Calculations on rhombohedral RbTmO2 [R-3m, No. 166] with r²SCAN yield an electron Frohlich coupling of 2.57, an electron polaron binding of 157 meV, an electron polaron mass of 0.99 m_e and a mean longitudinal polar phonon of 59 meV.